r²SCAN gives a vanadium-for-Sn substitution in a sheet of Sn2TiS6 (12.5% V) a total magnetization of the cell of 1 μ_B and a largest atomic spin magnetic moment of 1.092 μ_B.
optB86b-vdW gives rhombohedral GaSiTe in R-3m, rhombohedral a ρ_calc of 4.65 g/cc and a formation energy ΔEcp relative to the most competing phases of 31 meV per atom.
a learned potential predicts that amorphous Ge–Si–Te–Se (25 at.% Ge, 8 at.% Si, 14.1 at.% Te and 52.9 at.% Se) has a volumetric mass density of 4.105 g/cc, an atom density of 30.84 atoms/nm³ and an average coordination number of 2.672.
HSE06 predicts that Li3NiCo2O6 in C2/m has a calculated min. direct gap of 1.87 eV.